compound & space group & case & method & calculated E$_g$ [eV] \\
\hline
tetragonal YTi$_2$N$_3$ & I4/mmm, #139 & at 4.5 gigapascals & hybrid DFT (HSE06) & 0.00 \\